MoO12W3 (Pm) | r²SCAN | unit cell volume: 224.1 Å³ | number of formula units Z: 1